Simulation summary

At the r²SCAN level, HfTi5In6 in Immm, no. 71 shows an energy above hull of 1 meV/atom, a cohesive energy of 3.94 eV/atom, a states at Fermi level of 0.43 per eV per atom, an unenhanced Sommerfeld coefficient of 12.1 mJ/(mol K²), a density of 7.80 g/cm³ and a formation energy with spin-orbit coupling of -0.266 eV/atom.
At the r²SCAN level, La3CoIn3Ge2 in P-62m, no. 189 shows an energy above hull of 27 meV/atom, a cohesive energy of 4.18 eV/atom, a states at Fermi level of 0.32 per eV per atom, an unenhanced Sommerfeld coefficient of 6.75 mJ/(mol K²) and a density of 7.30 g/cm³.
At the r²SCAN level, Mg3Ag2Au in P4/mmm, no. 123 shows an energy above hull of 9 meV/atom, a cohesive energy of 2.73 eV/atom, a states at Fermi level of 0.27 per eV per atom, an unenhanced Sommerfeld coefficient of 3.84 mJ/(mol K²), a density of 7.53 g/cm³ and a formation energy with spin-orbit coupling of -0.354 eV/atom.
At the r²SCAN level, ScTiAl2 in P4/mmm shows an energy above hull of 24 meV/atom, a cohesive energy of 4.41 eV/atom, a states at Fermi level of 0.47 per eV per atom, an unenhanced Sommerfeld coefficient of 4.48 mJ/(mol K²) and a density of 3.41 g/cm³.
According to r²SCAN, InCr4S8 in F-43m, no. 216 has an energy above hull of 20 meV/atom, a cohesive energy of 4.01 eV/atom, a states at Fermi level of 0.76 per eV per atom, an unenhanced Sommerfeld coefficient of 23.4 mJ/(mol K²) and a density of 3.77 g/cm³.
At the r²SCAN level, GdTaC2 in R-3m, no. 166 shows an energy above hull of 0.0 meV/atom, a cohesive energy of 7.34 eV/atom, a states at Fermi level of 0.15 per eV per atom, an unenhanced Sommerfeld coefficient of 1.40 mJ/(mol K²), a density of 11.24 g/cm³ and a formation energy with spin-orbit coupling of -0.543 eV/atom.
According to r²SCAN, Zr6CoPd2 in P-62m has an energy above hull of 72 meV/atom, a cohesive energy of 5.56 eV/atom, a states at Fermi level of 0.79 per eV per atom, an unenhanced Sommerfeld coefficient of 16.65 mJ/(mol K²) and a density of 7.72 g/cm³.
At the r²SCAN level, MnAu14Ga in Amm2, no. 38 shows an energy above hull of 39 meV/atom, a cohesive energy of 3.43 eV/atom, a states at Fermi level of 0.31 per eV per atom, an unenhanced Sommerfeld coefficient of 11.8 mJ/(mol K²), a density of 17.25 g/cm³ and a formation energy with spin-orbit coupling of -0.055 eV/atom.
At the r²SCAN level, YMg3Cu2 in P6_3/mmc, no. 194 shows an energy above hull of 74 meV/atom, a cohesive energy of 2.93 eV/atom, a states at Fermi level of 0.63 per eV per atom, an unenhanced Sommerfeld coefficient of 8.88 mJ/(mol K²) and a density of 4.11 g/cm³.
At the r²SCAN level, SrPtSn in C2/m shows an energy above hull of 40 meV/atom, a cohesive energy of 4.47 eV/atom, a states at Fermi level of 0.42 per eV per atom, an unenhanced Sommerfeld coefficient of 2.94 mJ/(mol K²), a density of 8.31 g/cm³ and a formation energy with spin-orbit coupling of -0.868 eV/atom.
At the r²SCAN level, ZrRh4Zn2Al in P4/mmm, no. 123 shows an energy above hull of 0.0 meV/atom, a cohesive energy of 5.11 eV/atom, a states at Fermi level of 0.24 per eV per atom, an unenhanced Sommerfeld coefficient of 4.56 mJ/(mol K²) and a density of 9.62 g/cm³.
At the r²SCAN level, Hf3ZrO in Pm-3m, no. 221 shows an energy above hull of 88 meV/atom, a cohesive energy of 6.64 eV/atom, a states at Fermi level of 0.63 per eV per atom, an unenhanced Sommerfeld coefficient of 7.35 mJ/(mol K²), a density of 11.63 g/cm³ and a formation energy with spin-orbit coupling of -1.112 eV/atom.
At the r2SCAN+U level, Ag4CuPd3O8 in C2/m, no. 12 shows an energy above hull of 62 meV/atom, a states at Fermi level of 0.37 per eV per atom, an unenhanced Sommerfeld coefficient of 14.1 mJ/(mol K²) and a density of 7.47 g/cm³.
According to r2SCAN+rVV10, ordered CoSe0.5S0.5 in P2, no. 3 has an energy above hull of 126 meV/atom, a cohesive energy of 4.21 eV/atom, a states at Fermi level of 0.48 per eV per atom, an unenhanced Sommerfeld coefficient of 2.26 mJ/(mol K²) and a density of 5.42 g/cm³.
At the r²SCAN level, SrPdCuSn2 in I-4m2 shows an energy above hull of 48 meV/atom, a cohesive energy of 3.79 eV/atom, a states at Fermi level of 0.45 per eV per atom, an unenhanced Sommerfeld coefficient of 5.30 mJ/(mol K²), a density of 7.07 g/cm³ and a formation energy with spin-orbit coupling of -0.523 eV/atom.
According to r2SCAN+rVV10, GdYbSe3 in Cmcm, no. 63 has an energy above hull of 43 meV/atom, a cohesive energy of 4.95 eV/atom, a states at Fermi level of 0.36 per eV per atom, an unenhanced Sommerfeld coefficient of 4.25 mJ/(mol K²), a density of 7.42 g/cm³ and a formation energy with spin-orbit coupling of -2.032 eV/atom.
According to r2SCAN+rVV10, Ba6Pt2HI3 in C2/m, no. 12 has an energy above hull of 28 meV/atom, a cohesive energy of 3.90 eV/atom, a states at Fermi level of 0.71 per eV per atom, an unenhanced Sommerfeld coefficient of 20.2 mJ/(mol K²), a density of 5.97 g/cm³ and a formation energy with spin-orbit coupling of -1.189 eV/atom.
At the r²SCAN level, Sr2Au3Ga4Ge in P-4m2, no. 115 shows an energy above hull of 8 meV/atom, a cohesive energy of 3.50 eV/atom, a states at Fermi level of 0.41 per eV per atom, an unenhanced Sommerfeld coefficient of 9.7 mJ/(mol K²), a density of 8.69 g/cm³ and a formation energy with spin-orbit coupling of -0.604 eV/atom.
According to r2SCAN+rVV10, Y6Ge2Te3Se in C2/m has an energy above hull of 7 meV/atom, a cohesive energy of 5.30 eV/atom, a states at Fermi level of 0.33 per eV per atom, an unenhanced Sommerfeld coefficient of 9.4 mJ/(mol K²), a density of 5.85 g/cm³ and a formation energy with spin-orbit coupling of -1.594 eV/atom.
According to r²SCAN, CaRh6In5 in Cmmm, no. 65 has an energy above hull of 0.0 meV/atom, a cohesive energy of 4.44 eV/atom, a states at Fermi level of 0.22 per eV per atom, an unenhanced Sommerfeld coefficient of 6.1 mJ/(mol K²) and a density of 10.14 g/cm³.
At the r²SCAN level, Sr2Mg3Ga in R-3m, no. 166 shows an energy above hull of 60 meV/atom, a cohesive energy of 2.11 eV/atom, a states at Fermi level of 0.64 per eV per atom, an unenhanced Sommerfeld coefficient of 9.12 mJ/(mol K²) and a density of 3.08 g/cm³.
At the r2SCAN+rVV10 level, Rb2TlUTe4 in P2/m, no. 10 shows an energy above hull of 42 meV/atom, a cohesive energy of 3.45 eV/atom, a states at Fermi level of 0.46 per eV per atom, an unenhanced Sommerfeld coefficient of 8.64 mJ/(mol K²), a density of 6.00 g/cm³ and a formation energy with spin-orbit coupling of -0.939 eV/atom.
At the r²SCAN level, Y4RhIr3 in P4/mmm, no. 123 shows an energy above hull of 2 meV/atom, a cohesive energy of 6.29 eV/atom, a states at Fermi level of 0.30 per eV per atom, an unenhanced Sommerfeld coefficient of 5.68 mJ/(mol K²), a density of 10.77 g/cm³ and a formation energy with spin-orbit coupling of -0.853 eV/atom.
At the r²SCAN level, NbMnRh2 in P4/mmm shows an energy above hull of 0.0 meV/atom, a cohesive energy of 5.61 eV/atom, a states at Fermi level of 0.53 per eV per atom, an unenhanced Sommerfeld coefficient of 5.04 mJ/(mol K²) and a density of 9.93 g/cm³.
At the r²SCAN level, La2AgZn3In4 in P-4m2, no. 115 shows an energy above hull of 29 meV/atom, a cohesive energy of 2.94 eV/atom, a states at Fermi level of 0.34 per eV per atom, an unenhanced Sommerfeld coefficient of 8.0 mJ/(mol K²) and a density of 7.43 g/cm³.
According to r²SCAN, SrZn5 in Cmcm, no. 63 has an energy above hull of 0.0 meV/atom, a cohesive energy of 1.79 eV/atom, a states at Fermi level of 0.36 per eV per atom, an unenhanced Sommerfeld coefficient of 5.10 mJ/(mol K²) and a density of 6.14 g/cm³.
According to r²SCAN, Y2CoPdAl4 in Amm2, no. 38 has an energy above hull of 46 meV/atom, a cohesive energy of 4.59 eV/atom, a states at Fermi level of 0.61 per eV per atom, an unenhanced Sommerfeld coefficient of 11.44 mJ/(mol K²) and a density of 5.07 g/cm³.
According to r2SCAN+rVV10, Y6SnAs2Te3 in C2/m, no. 12 has an energy above hull of 16 meV/atom, a cohesive energy of 5.21 eV/atom, a states at Fermi level of 0.34 per eV per atom, an unenhanced Sommerfeld coefficient of 9.6 mJ/(mol K²), a density of 5.92 g/cm³ and a formation energy with spin-orbit coupling of -1.605 eV/atom.
At the r²SCAN level, BaCuGa2 in Cmcm, no. 63 shows an energy above hull of 23 meV/atom, a cohesive energy of 3.31 eV/atom, a states at Fermi level of 0.41 per eV per atom, an unenhanced Sommerfeld coefficient of 3.84 mJ/(mol K²) and a density of 6.19 g/cm³.
At the r²SCAN level, FeZn8 in I4/mmm, no. 139 shows an energy above hull of 39 meV/atom, a cohesive energy of 1.80 eV/atom, a states at Fermi level of 0.25 per eV per atom, an unenhanced Sommerfeld coefficient of 5.22 mJ/(mol K²) and a density of 7.83 g/cm³.
According to r2SCAN+rVV10, La5Al2Te2 in Cmce, no. 64 has an energy above hull of 21 meV/atom, a cohesive energy of 4.75 eV/atom, a states at Fermi level of 0.67 per eV per atom, an unenhanced Sommerfeld coefficient of 14.13 mJ/(mol K²), a density of 5.79 g/cm³ and a formation energy with spin-orbit coupling of -1.011 eV/atom.
According to r2SCAN+rVV10, Ba6AuAs2 in C2/m, no. 12 has an energy above hull of 69 meV/atom, a cohesive energy of 3.46 eV/atom, a states at Fermi level of 0.39 per eV per atom, an unenhanced Sommerfeld coefficient of 8.37 mJ/(mol K²), a density of 4.37 g/cm³ and a formation energy with spin-orbit coupling of -0.870 eV/atom.